Within r²SCAN+rVV10, Rb3CrI5Cl (space group Pm) is found to have a net moment per formula unit of 0.00 μB. LiMgHgGa (space group No. 216) was studied in DFT (r2SCAN), where its net moment per formula unit equals 0.00 μB. Mn₆ZnGeN₂ (space group No. 123) was studied in DFT (r2SCAN), where its net moment per formula unit equals 0.13 μB. Within r²SCANh, CdZnS₂ (space group No. 26) is found to have a net moment per formula unit of 0.00 μB. Al2Si2O7 (space group C2/m) was studied in DFT (r2SCAN), where its net moment per formula unit equals 0.00 μB. TaNiTe₅ (space group No. 63) was studied in r²SCAN+rVV10, where its net moment per formula unit equals 0.00 μB. Within DFT (PBEsol), L10 NiMn (remark: other calculations of this phase find no net moment) is found to have a net moment per formula unit of 4.42 μB. TiBiFe2O6 (space group R3) was studied in HSEsol (remark: another spin order may be lower), where its net moment per formula unit equals 1.00 μB. PrCoGa₃ (space group No. 107) was studied in DFT (LDA) (remark: 4f moments left out), where its net moment per formula unit equals 0.00 μB. Within hybrid DFT (HSE06), MgHg₂Se₃ (space group No. 9) is found to have a net moment per formula unit of 0.00 μB. Within DFT (r2SCAN), Cs₄AuTlSn₃ (space group No. 9) is found to have a net moment per formula unit of 0.00 μB. UAsTe (space group P4/nmm) was studied in r²SCAN+rVV10, where its net moment per formula unit equals 2.53 μB. half-Heusler MgCuBi was studied in r²SCAN+rVV10, where its net moment per formula unit equals 0.00 μB. MgZn₁₂ (space group No. 191) was studied in DFT (r2SCAN), where its net moment per formula unit equals 0.00 μB. TlCuF₃ (space group No. 221) was studied in DFT (r2SCAN), where its net moment per formula unit equals 1.0 μB. Within DFT (PBEsol), Fe₃Pt₂Pd₃Ni₄ (space group No. 10) (remark: another spin order may be lower) is found to have a net moment per formula unit of 13.94 μB. CoNi₃W₈ (space group No. 221) was studied in DFT (r2SCAN) (remark: another spin order may be lower), where its net moment per formula unit equals 2.90 μB. Within TASK, Hf₄Fe₃Co (space group No. 123) (remark: another spin order may be lower) is found to have a net moment per formula unit of 3.52 μB. Within DFT (r2SCAN), Ti₅Al₂CN₂ (space group No. 166) is found to have a net moment per formula unit of 0.00 μB. RbNaNpCl5 (space group C2/c) was studied in r²SCAN+rVV10, where its net moment per formula unit equals 4.0 μB. Within DFT (r2SCAN), Sc6Zr2Ta2C9 (space group P-1) is found to have a net moment per formula unit of 0.86 μB. Within DFT (r2SCAN), TiNb3Se2 (space group C2/m) is found to have a net moment per formula unit of 0.00 μB. Within r²SCAN+rVV10, Bi₄MgS₇ (space group No. 164) is found to have a net moment per formula unit of 0.00 μB. YInSe₃ (space group No. 36) was studied in r²SCAN+rVV10, where its net moment per formula unit equals 0.00 μB. MnCoP (space group No. 62) was studied in DFT (PBE), where its net moment per formula unit equals 2.98 μB. MnPt₈ (space group No. 139) was studied in DFT (LDA), where its net moment per formula unit equals 4.40 μB. Within r²SCAN+rVV10, NaPaO₃ (space group No. 129) is found to have a net moment per formula unit of 0.00 μB. Within DFT (r2SCAN), Mg₆AuPb₂ (space group No. 189) is found to have a net moment per formula unit of 0.00 μB. marinite Li₂CoS₂O₈ was studied in DFT (r2SCAN), where its net moment per formula unit equals 0.00 μB. CsAuF4 (space group Pm-3m) was studied in DFT (r2SCAN), where its net moment per formula unit equals 0.00 μB. Within DFT (r2SCAN), Mg₃TiO₅ (space group No. 166) is found to have a net moment per formula unit of 0.00 μB. Within DFT (PBEsol), RhCo (space group No. 221) (remark: doubtful) is found to have a net moment per formula unit of 3.02 μB.